Mg5VO6 (C2/m)
functional: r²SCAN+DMFT on the frontier bands at 600 K
z component of the instantaneous local moment in frontier-band DMFT: 3 μB